{"compound": "ScMgAu4Zn2", "space_group": "R-3m, No. 166", "method": "r2SCAN", "shortest Mg–Au bond length [angstrom]": 2.75, "shortest Au–Zn bond length [angstrom]": 2.78, "shortest Sc–Au bond length [angstrom]": 2.82}
{"compound": "FeHfTaO6", "space_group": "P42nm, No. 102", "method": "HSE06", "maximum absolute site-projected moment within Fe spheres [μ_B]": 4.10}
{"compound": "CaCu", "space_group": "P21/m", "method": "r2SCAN", "average volume per atom [Å³ per atom]": 23.6}
{"compound": "In5GaP5As", "space_group": "Pmm2, No. 25", "system": "neutral P vacancy (site 1 of 5), 24-atom cell", "method": "r2SCAN", "average outward breathing displacement of the defect's nearest neighbours [angstrom]": -0.144, "max. displacement of host atoms [angstrom]": 0.810}
{"compound": "NH4Be2(BO3)F2", "space_group": "R3, No. 146", "method": "r2SCAN and r2SCAN+rVV10", "remark": "signs depend on the cell's orientation", "r33^ion [pm/V]": -0.93, "r22^ion [pm/V]": -0.63, "r11^ion [pm/V]": 0.23, "r51^ion [pm/V]": -0.45, "r13^ion [pm/V]": 0.11, "r41^ion [pm/V]": -0.15}
{"compound": "amorphous SiO2-doped In2O3 (9.5 mol% SiO2)", "method": "r2SCAN+rVV10", "remark": "a learned potential made the glass", "density [g/cm3]": 6.65}
{"compound": "half-Heusler TiIrSb", "system": "holes", "method": "r2SCAN with spin–orbit coupling", "remark": "The undoped crystal's own electrons and holes change the coefficient by 10 μV/K or more up to 10¹⁹ per cm³ at 900 K, and the second set's often at heavier doping and lower temperature too. Those values hang on the gap, and on giving electrons and holes the same relaxation time. HSE06 gives these bands a gap of 1.59 eV", "highest power factor normalised by the relaxation time at room temperature with a Seebeck coefficient of magnitude no less than 100 microvolts per K [×10¹⁰ W/(m K² s)]": 9.8}
{"compound": "K2NiF4-type Cs2CdCl4", "space_group": "I4/mmm, No. 139", "method": "r2SCAN+rVV10", "convex hull distance ΔE_hull [meV per atom]": 0.0, "cohesive energy [eV atom⁻¹]": 3.17, "density [g/cm3]": 3.74}